Simulation summary

We ran PET-OMat-S (machine-learned potential) on trigonal In<sub>5</sub>AlP<sub>4</sub>As<sub>2</sub> [P3m1, #156] and found that its shear modulus (Hill average) is 30.40 GPa, its Young's modulus (Hill average) is 77.50 GPa, its elastic constant C11 is 102.5 GPa, its elastic constant C12 is 37.19 GPa, its elastic constant C13 is 30.39 GPa and its elastic constant C33 is 115.4 GPa.